Simulation summary

According to LDA, Li$_2$CAs$_2$ in I4/mmm has a unit cell volume (10 atoms) of 253.8 Å³.
At the PBEsol level, Sr$_2$LuBiO$_6$ in Fm-3m shows a unit cell volume of 591.4 Å³ and a number of formula units Z of 4.
According to SOGGA, SrGeBr$_6$ in R-3m has a unit cell volume (hexagonal axes, 24 atoms) of 852.5 Å³.
According to SevenNet-l3i5 (machine-learned potential), LiBiHfZrO$_6$ in I-4 has a unit cell volume (Z = 2) of 269.9 Å³ and a volume per atom of 13.50 Å³.
At the MACE-MPA-0 (machine-learned potential) level, In$_3$As$_2$Sb in Immm shows a unit cell volume of 301.8 Å³ and a number of formula units Z of 2.
According to PBE0, chalcopyrite-type NaPN$_2$ has a unit cell volume (Z = 4) of 171.5 Å³ and a volume per atom of 10.72 Å³.
According to PET-OMat-S (machine-learned potential), Ti$_2$Au$_2$AlGa in P-4m2 has a unit cell volume (6 atoms) of 113.4 Å³.
According to CHGNet 0.3.0 (machine-learned potential), CdMg$_2$O$_3$ in Cm has a unit cell volume of 332.7 Å³ and a number of formula units Z of 4.
At the PET-OMat-S (machine-learned potential) level, MgZnNI in R3m shows a unit cell volume (hexagonal axes, 12 atoms) of 209.9 Å³ and a volume per atom of 17.50 Å³.
According to MACE-MPA-0 (machine-learned potential), TiAlTa$_2$O$_8$ in P2 has a unit cell volume (Z = 1) of 129.3 Å³ and a volume per atom of 10.77 Å³.
At the HSE06 level, Ga$_2$SbTe$_4$ in I4/m shows a unit cell volume (14 atoms) of 454.0 Å³ and a volume per atom of 32.43 Å³.
At the SevenNet-0 (machine-learned potential) level, Pb2ZrHfO6 in P4mm shows a unit cell volume of 148.9 Å³ and a number of formula units Z of 1.
According to r2SCAN, NpAsSe in P2$_1$/m has a unit cell volume (6 atoms) of 142.0 Å³.
At the r2SCAN level, Na$_5$CaH$_7$ in Cmcm shows a unit cell volume (Z = 4) of 709.3 Å³.
At the SCAN level, Ga$_3$PAsSb in P3m1 shows a unit cell volume (6 atoms) of 143.0 Å³.
According to PBEsol, V$_2$Co$_3$Pt in C2 has a unit cell volume (12 atoms) of 141.1 Å³ and a volume per atom of 11.76 Å³.
At the PBEsol level, BeAgAuGeS$_4$ in I-4 shows a unit cell volume of 305.9 Å³ and a number of formula units Z of 2.
At the r2SCAN level, LaY$_5$P$_6$ in C2/m shows a unit cell volume of 570.0 Å³, a number of atoms in the cell of 24 and a volume per atom of 23.75 Å³.
According to PBEsol, V2CGe in C2/m has a unit cell volume (Z = 2) of 94.34 Å³.
According to PBEsol, Ga$_2$InNSb$_2$ in P3m1 has a unit cell volume of 145.1 Å³, a number of atoms in the cell of 6 and a volume per atom of 24.19 Å³.
At the PET-OMAD-S (machine-learned potential) level, PdMgSn in F-43m shows a unit cell volume (Z = 4) of 247.0 Å³.
According to GFN1-xTB (tight binding), InAl$_2$As$_2$P in P3m1 has a unit cell volume of 276.2 Å³ and a number of formula units Z of 2.
At the PBEsol level, SiO$_2$ in P2$_1$/c shows a unit cell volume (72 atoms) of 1179 Å³.
According to PBEsol, Ga$_4$SbAs$_3$ in P-43m has a unit cell volume of 193.0 Å³ and a number of formula units Z of 1.